Computed values

[r2SCAN+rVV10] K8OBr3Cl3 in R-3m: electron density of states mass = 0.55 m_e, effective density of conduction states at 300 K = 1e+19 per cm³, distance to the next conduction band = 1.56 eV, hole density of states mass = 31 m_e, effective density of valence states at 300 K = 4.2e+21 per cm³, distance to the next valence band = 0.00 eV
[r2SCAN+rVV10] Rb₄GeS₄ in P4₂/nmc: electron density of states mass = 0.44 m_e, effective density of conduction states at 300 K = 7.4e+18 per cm³, distance to the next conduction band = 0.16 eV, hole mass = 8.4 m_e, hole density of states mass = 8.6 m_e, effective density of valence states at 300 K = 6.4e+20 per cm³
[r2SCAN+rVV10] Na2PuBr6 in Pnnm: electron density of states mass = 13 m_e, effective density of conduction states at 300 K = 1.1e+21 per cm³, distance to the next conduction band of its spin = 0.00 eV, distance to the conduction bottom of the other spin = 1.14 eV, hole mass = 4.0 m_e, hole density of states mass = 3.1 m_e
[DFT (r2SCAN)] RbPbBiO₃ in P2₁/m: electron density of states mass = 0.71 m_e, effective density of conduction states at 300 K = 1.5e+19 per cm³, distance to the next conduction band = 0.84 eV, hole mass = 2.3 m_e, hole density of states mass = 4.2 m_e, effective density of valence states at 300 K = 2.2e+20 per cm³
[r2SCAN+rVV10] C₁₅H₁₇N₃ in P1̄: electron density of states mass = 7.0 m_e, effective density of conduction states at 300 K = 4.7e+20 per cm³, distance to the next conduction band = 0.01 eV, hole mass = 11 m_e, hole density of states mass = 10 m_e, effective density of valence states at 300 K = 8.4e+20 per cm³
[DFT (r2SCAN)] SrBiPaO₂ in I4mm: electron density of states mass = 5.5 m_e, effective density of conduction states at 300 K = 3.2e+20 per cm³, distance to the next conduction band = 0.10 eV, hole mass = 0.43 m_e, hole density of states mass = 2.6 m_e, effective density of valence states at 300 K = 1e+20 per cm³
[r2SCAN+U] La5NiRe3O16 in P-1: electron density of states mass = 8.1 m_e, effective density of conduction states at 300 K = 5.7e+20 per cm³, distance to the next conduction band of its spin = 0.01 eV, distance to the conduction bottom of the other spin = 0.06 eV, hole mass = 6.3 m_e, hole density of states mass = 4.5 m_e
[DFT (r2SCAN)] orthorhombic LaScO₃: electron density of states mass = 1.4 m_e, effective density of conduction states at 300 K = 4.3e+19 per cm³, distance to the next conduction band = 0.25 eV, hole mass = 2.5 m_e, hole density of states mass = 4.5 m_e, effective density of valence states at 300 K = 2.4e+20 per cm³
[r2SCAN+rVV10] WOF4 in I4: electron density of states mass = 6.8 m_e, effective density of conduction states at 300 K = 4.4e+20 per cm³, distance to the next conduction band = 0.19 eV, hole mass = 6.3 m_e, hole density of states mass = 30 m_e, effective density of valence states at 300 K = 4.1e+21 per cm³
[DFT (r2SCAN)] K₃Sc₃TiS₈ in R3̄m: electron density of states mass = 1.9 m_e, effective density of conduction states at 300 K = 6.5e+19 per cm³, distance to the next conduction band = 0.05 eV, hole mass = 0.68 m_e, hole density of states mass = 1.8 m_e, effective density of valence states at 300 K = 6.1e+19 per cm³
[DFT (r2SCAN)] GdBiO4 in C2/c: electron density of states mass = 0.37 m_e, effective density of conduction states at 300 K = 5.6e+18 per cm³, distance to the next conduction band of its spin = 1.28 eV, hole mass = 4.0 m_e, hole density of states mass = 4.0 m_e, effective density of valence states at 300 K = 2e+20 per cm³
[r2SCAN+U] MnV(PO₄)₂(OH)₂ in P1̄: electron density of states mass = 1.7 m_e, effective density of conduction states at 300 K = 5.3e+19 per cm³, distance to the next conduction band of its spin = 0.05 eV, distance to the conduction bottom of the other spin = 0.89 eV, hole mass = 3.8 m_e, hole density of states mass = 3.3 m_e
[r2SCAN+rVV10] C₇H₁₁KO₉S in P1̄: electron density of states mass = 13 m_e, effective density of conduction states at 300 K = 1.2e+21 per cm³, distance to the next conduction band = 0.05 eV, hole mass = 16 m_e, hole density of states mass = 11 m_e, effective density of valence states at 300 K = 9.2e+20 per cm³
[r2SCAN+rVV10] Pb₂SeS in R3̄m: electron density of states mass = 0.40 m_e, effective density of conduction states at 300 K = 6.3e+18 per cm³, distance to the next conduction band = 1.38 eV, hole mass = 0.15 m_e, hole density of states mass = 0.31 m_e, effective density of valence states at 300 K = 4.4e+18 per cm³
[r2SCAN+rVV10] C6H4O2NCl in P-1: electron density of states mass = 4.1 m_e, effective density of conduction states at 300 K = 2.1e+20 per cm³, distance to the next conduction band = 0.28 eV, hole mass = 10 m_e, hole density of states mass = 11 m_e, effective density of valence states at 300 K = 9.1e+20 per cm³
[r2SCAN+rVV10] Bi₅Al₃Br₁₂ in R3̄c: electron density of states mass = 6.8 m_e, effective density of conduction states at 300 K = 4.4e+20 per cm³, distance to the next conduction band = 0.00 eV, hole mass = 5.6 m_e, hole density of states mass = 11 m_e, effective density of valence states at 300 K = 8.9e+20 per cm³
[DFT (r2SCAN)] CsUNpO₆ in Imma: electron density of states mass = 17 m_e, effective density of conduction states at 300 K = 1.8e+21 per cm³, distance to the next conduction band of its spin = 0.00 eV, hole mass = 16 m_e, hole density of states mass = 12 m_e, effective density of valence states at 300 K = 1e+21 per cm³
[DFT (r2SCAN)] Eu₂Re₆S₁₁ in R3̄c: electron density of states mass = 5.7 m_e, effective density of conduction states at 300 K = 3.4e+20 per cm³, distance to the next conduction band of its spin = 0.00 eV, distance to the conduction bottom of the other spin = 0.06 eV, hole density of states mass = 22 m_e, effective density of valence states at 300 K = 2.6e+21 per cm³
[DFT (r2SCAN)] K₃MnCr₂S₆ in C2/m: electron density of states mass = 1.9 m_e, effective density of conduction states at 300 K = 6.4e+19 per cm³, distance to the next conduction band of its spin = 1.17 eV, distance to the conduction bottom of the other spin = 1.17 eV, hole mass = 3.5 m_e, hole density of states mass = 3.5 m_e
[DFT (r2SCAN)] Ba₂Cu₃O₄F₂ in I4/mmm: electron density of states mass = 2.3 m_e, effective density of conduction states at 300 K = 8.5e+19 per cm³, distance to the next conduction band of its spin = 0.60 eV, distance to the conduction bottom of the other spin = 0.03 eV, hole mass = 1.4 m_e, hole density of states mass = 2.3 m_e
[DFT (r2SCAN)] SrPbCdO₂Cl₂ in Cm: electron density of states mass = 2.1 m_e, effective density of conduction states at 300 K = 7.4e+19 per cm³, distance to the next conduction band = 0.73 eV, hole mass = 2.0 m_e, hole density of states mass = 2.2 m_e, effective density of valence states at 300 K = 8.1e+19 per cm³
[DFT (r2SCAN)] K₃CrRh₂Se₆ in C2/m: electron density of states mass = 1.8 m_e, effective density of conduction states at 300 K = 6e+19 per cm³, distance to the next conduction band of its spin = 0.10 eV, hole mass = 1.5 m_e, hole density of states mass = 2.4 m_e, effective density of valence states at 300 K = 9.3e+19 per cm³
[DFT (r2SCAN)] NdCuOSe in P4/nmm: electron density of states mass = 0.30 m_e, effective density of conduction states at 300 K = 4.2e+18 per cm³, distance to the next conduction band = 0.33 eV, hole mass = 0.96 m_e, hole density of states mass = 2.3 m_e, effective density of valence states at 300 K = 9e+19 per cm³
[DFT (r2SCAN)] Li₂WO₄ in R3̄: electron density of states mass = 15 m_e, effective density of conduction states at 300 K = 1.4e+21 per cm³, distance to the next conduction band = 0.00 eV, hole mass = 12 m_e, hole density of states mass = 12 m_e, effective density of valence states at 300 K = 1e+21 per cm³